Simulation summary

GGA-PBEsol gives Cr3Si in Pm-3n a formation energy from the elements of -0.4 eV per atom. In experiments on it, the formation enthalpy is -30 kcal/mol (298 K).